Simulation summary

Within r²SCAN, GaInAu2Y (space group P4/nmm) is found to have an average net Bader charge per Y atom of 1.81 e, an average net Bader charge per Au atom of -1.22 e, an average net Bader charge per In atom of 0.33 e and an average net Bader charge per Ga atom of 0.30 e.
Ag3In2P3O12 (space group C2/c) was studied in r²SCAN, where its average net Bader charge per Ag atom equals 0.74 e, its average net Bader charge per In atom equals 2.10 e, its average net Bader charge per P atom equals 3.87 e and its average net Bader charge per O atom equals -1.50 e.
Na3ThP3O11 (space group P-1) was studied in r²SCAN, where its average net Bader charge per Na atom equals 0.90 e, its average net Bader charge per Th atom equals 2.95 e, its average net Bader charge per P atom equals 3.87 e and its average net Bader charge per O atom equals -1.57 e.
Pu2UTl3Te6 (space group C2/m) was studied in r2SCAN+rVV10, where its average net Bader charge per Tl atom equals 0.49 e, its average net Bader charge per U atom equals 1.71 e, its average net Bader charge per Pu atom equals 1.56 e and its average net Bader charge per Te atom equals -1.05 e.
Within r²SCAN, Y5Cu2Bi (space group I4/mcm) is found to have an average net Bader charge per Y atom of 1.33 e, an average net Bader charge per Cu atom of -2.12 e and an average net Bader charge per Bi atom of -2.14 e.
CuIrMg3 (space group Cmcm) was studied in r²SCAN, where its average net Bader charge per Mg atom equals 1.49 e, its average net Bader charge per Ir atom equals -3.30 e and its average net Bader charge per Cu atom equals -1.17 e.
Within r²SCAN, Ir5NiSc2B2 (space group P4/mbm) is found to have an average net Bader charge per Sc atom of 1.68 e, an average net Bader charge per Ni atom of 0.27 e, an average net Bader charge per Ir atom of -0.75 e and an average net Bader charge per B atom of 0.08 e.
Within r²SCAN, InTiCu2 (space group P6_3/mmc) is found to have an average net Bader charge per Cu atom of -0.68 e, an average net Bader charge per Ti atom of 1.36 e and an average net Bader charge per In atom of 0.00 e.
MoIn2Ra3O9 (space group P-3m1) was studied in r²SCAN, where its average net Bader charge per Ra atom equals 1.63 e, its average net Bader charge per In atom equals 1.95 e, its average net Bader charge per Mo atom equals 2.83 e and its average net Bader charge per O atom equals -1.29 e.
PtCo2 (space group Immm) was studied in r²SCAN, where its average net Bader charge per Co atom equals 0.36 e and its average net Bader charge per Pt atom equals -0.71 e.
Zn4PtIrLa2 (space group Amm2) was studied in r²SCAN, where its average net Bader charge per La atom equals 1.47 e, its average net Bader charge per Ir atom equals -1.44 e, its average net Bader charge per Pt atom equals -1.40 e and its average net Bader charge per Zn atom equals -0.03 e.
La2NIBr2 (space group C2/m) was studied in r2SCAN+rVV10, where its average net Bader charge per La atom equals 1.89 e, its average net Bader charge per N atom equals -1.71 e, its average net Bader charge per I atom equals -0.67 e and its average net Bader charge per Br atom equals -0.70 e.